First-principles data

- Ca₂YBiO₆ in R3: DFT (r2SCAN) modulus of elasticity in shear 62.4 GPa, tensile modulus 161 GPa, negative ratio of transverse to axial strain 0.29, volumetric mass density 5.52 g/cm3, bulk modulus under hydrostatic loading 126 GPa, A^U 0.17
- AgHg₂InSe₄ in Cm: DFT (r2SCAN) modulus of elasticity in shear 13 GPa, tensile modulus 36 GPa
- InTe₂Se in P2₁/m: r2SCAN+rVV10 modulus of elasticity in shear 12.0 GPa, tensile modulus 32.4 GPa, negative ratio of transverse to axial strain 0.35, volumetric mass density 6.27 g/cm3, bulk modulus under hydrostatic loading 35.0 GPa, A^U 4.8
- HfRuRhGa in F-43m: DFT (r2SCAN) modulus of elasticity in shear 108 GPa, tensile modulus 277 GPa, negative ratio of transverse to axial strain 0.29, volumetric mass density 12.4 g/cm3, bulk modulus under hydrostatic loading 216 GPa, A^U 0.00
- Sr₈NiAu₂ in C2/m: DFT (r2SCAN) modulus of elasticity in shear 8.9 GPa, tensile modulus 23.4 GPa, negative ratio of transverse to axial strain 0.32, volumetric mass density 4.21 g/cm3, bulk modulus under hydrostatic loading 21.4 GPa, A^U 1.0
- C₁₄H₁₂Cl₂O₂ in P1̄: r2SCAN+rVV10 modulus of elasticity in shear 4.8 GPa, tensile modulus 12.8 GPa, negative ratio of transverse to axial strain 0.33, volumetric mass density 1.56 g/cm3, bulk modulus under hydrostatic loading 12.1 GPa, A^U 3.6
- Rb₃Au₃Sb₂ in R3̄m: r2SCAN+rVV10 modulus of elasticity in shear 10 GPa, tensile modulus 25 GPa
- Dy2Ni3B6 in Cmmm: DFT (r2SCAN) modulus of elasticity in shear 148 GPa, tensile modulus 356 GPa, negative ratio of transverse to axial strain 0.20, volumetric mass density 8.20 g/cm3, bulk modulus under hydrostatic loading 199 GPa, A^U 0.07
- ordered Zr₀.₇₅Ti₀.₂₅N in Pm3̄m: DFT (r2SCAN) modulus of elasticity in shear 165 GPa, tensile modulus 409 GPa, negative ratio of transverse to axial strain 0.24, volumetric mass density 6.80 g/cm3, bulk modulus under hydrostatic loading 262 GPa, A^U 0.29
- Mg₅PdAg₄ in P4/mmm: DFT (r2SCAN) modulus of elasticity in shear 31.1 GPa, tensile modulus 81.9 GPa, negative ratio of transverse to axial strain 0.32, volumetric mass density 6.23 g/cm3, bulk modulus under hydrostatic loading 75.3 GPa, A^U 2.9
- Cs2Cd(SeO3)2 in R-3m: DFT (r2SCAN) modulus of elasticity in shear 19.7 GPa, tensile modulus 51.3 GPa, negative ratio of transverse to axial strain 0.30, volumetric mass density 5.09 g/cm3, bulk modulus under hydrostatic loading 39.9 GPa, A^U 1.1
- La₂NiIn₈ in P4/mmm: DFT (r2SCAN) modulus of elasticity in shear 30.8 GPa, tensile modulus 79.2 GPa, negative ratio of transverse to axial strain 0.28, volumetric mass density 7.61 g/cm3, bulk modulus under hydrostatic loading 61.3 GPa, A^U 0.17